Computed values

With r2SCAN, we obtain for half-Heusler ZrPtSn an energy above the ground-state hull of 0.0 meV per atom, a cohesive energy Ec of 6.03 eV per atom, a mass density of 10.37 g/cm3 and a ΔEf with SOC of -1.149 eV per atom.

Calculations on Sr₃Pd₄Si₂ (space group C2/m) with r2SCAN yield a (ρλ)_max (worst transport axis) of 102 ×10⁻¹⁶ Ω m².

Calculations on ordered CoPt₄Zn₀.₅Cd₀.₅ (space group I4/mmm) (external pressure of 15 GPa) with MACE-MPA-0 (machine-learned potential) yield a wavenumber of the lowest-lying optical phonon at the Brillouin zone centre (negative if imaginary) of 65.75 cm-1.

With HSE06, we obtain for the random-alloy phase of ZnSnP₀.₂₀₈As₁.₇₉₂ (space group I-42d) a calculated band gap with SOC of 0.77 eV and a calculated bandgap bowing coefficient b of 0.08 eV.

With r2SCAN, we obtain for a P-on-S substitution (next to 6 Mg) in MgPbSSe (space group P-6m2) (substitution level 1/8) a substitution energy E_sub of 2.78 eV.

With r2SCAN, we obtain for Na₂Dy₂B₂TeO₁₀ (space group P2₁/c) (at T = 600 K) a third-order anharmonic force in classically sampled thermal configurations as a percent of the harmonic force of 20, a percent 4-phonon contribution to τ⁻¹ of heat-carrying phonons of 16 and a percent of lattice heat conduction due to interband phonon tunneling of 28.

Calculations on Cu3InO6 (space group Cmmm) with r2SCAN+U yield a volume per atom of 10.4 Å3/atom.

Calculations on TiCo₅Bi (space group P6₃mc) with r2SCAN yield a mass density of 9.51 g/cm3, a decomposition energy ΔEd (compound minus competing phases) of 297 meV per atom, a cohesive energy Ec of 4.19 eV per atom and a DOS at EF of 0.59 per eV per atom.

With PBEsol, we obtain for Mn₂AuGe (space group P4/mmm) a wavenumber of the lowest-lying optical phonon at the Brillouin zone centre (negative if imaginary) of 104.7 cm-1.

Calculations on RbLiLa2Se4 (space group Cmcm) with r2SCAN+rVV10 yield an electron effective mass mn* (density of states) of 0.86 m0, an effective density of states in the conduction band at room temperature of 2e+19 cm⁻³, a spacing of the two lowest CBs of 0.00 eV, a hole effective mass of 1.4 m0, a valence-band density-of-states effective mass of 3.1 m0 and a 300 K effective density of valence-band states NV of 1.4e+20 cm⁻³.

Calculations on P-3m1 La2O2Se(0001) on Pnma SnSe(100) with r2SCAN+rVV10 yield an interfacial work of separation of 0.481 J/m², a shortest interatomic distance across the interface of 2.26 Å and an interface dipole Δ of -0.754 eV.

Calculations on rhombohedral NiBr₂(0001) deposited on stannite Cu₂CdGeTe₄(001) with r2SCAN+rVV10 yield an interfacial work of separation of 0.231 J/m², a shortest interatomic distance across the interface of 3.30 Å and an interface dipole Δ of 0.202 eV.

Calculations on Ir(001) on SnO2(100) (rutile structure) with r2SCAN+rVV10 with HSE06 band edges yield an electron barrier height of 0.227 eV.

With r2SCAN, we obtain for Ca₂Mn₂Ge₂C (space group C2/m) (remark: doubtful: the run may have ended in a false, metastable or unconverged electronic or spin state; without LO-TO splitting) a highest phonon wavenumber at q = 0 (without LO–TO splitting) of 492 cm-1.

Calculations on LiCdSBr (space group P3m1) with HSE06 yield a calculated energy band gap of 2.96 eV.

Calculations on thiospinel Ni2CoS4 (space group Fd-3m) with r2SCAN yield a site-resolved magnetic moment (Ni) of -0.69 Bohr magnetons and a site-resolved magnetic moment (Co) of 1.89 Bohr magnetons.

With r2SCAN+rVV10, we obtain for In2SnO5 (space group Cmcm) an electron effective mass of 0.23 m0.

With r2SCAN, we obtain for CuAgZn₆ (space group Pmm2) a mean Bader basin volume V_Bader of Cu of 13.6 Å3, a mean Bader basin volume V_Bader of Ag of 17.5 Å3 and a mean Bader basin volume V_Bader of Zn of 13.5 Å3.

With r2SCAN, we obtain for BaPdPtGa2 (space group I-4m2) a volume per atom of 21.9 Å3/atom.

Calculations on ZrCu₃Al₂ (space group P6/mmm) with r2SCAN yield an interband ε2 at 3 eV of 9.4 and an interband ε2 at 5 eV of 12.

Calculations on Hf₃Si₂ (space group P4/mbm) with r2SCAN yield a bare conduction-electron plasma energy Ep of 3.58 eV, a minimum principal-axis bare plasma energy ħω_p,min of 3.32 eV, a position of the lowest plasmon resonance of 18.75 eV, a percentage of solar radiation absorbed by an opaque slab of 48 %, a light transmittance τv of a 10 nm layer of 26 % and a width of the hyperbolic frequency range of 0.00 eV.

Calculations on BaMn(PO₄)₂ (space group P-3) with r2SCAN+U yield a 300 K effective density of valence-band states NV of 2.9e+20 cm⁻³, a VB1–VB2 splitting in the spin channel of the VBM of 0.00 eV and a splitting between the highest spin-up and highest spin-down valence states of 0.07 eV.

Calculations on Na₅Tb₄Si₄O₁₆F (space group I-4) with HSE06 (remark: 4f levels left out) yield a calculated energy band gap of 6.62 eV.

Calculations on the (010) surface of Cs2CoO3 (space group Cmce) (ending in Cs over O, from the bulk band edges) with HSE06 yield a valence band maximum below the vacuum level of 4.17 eV.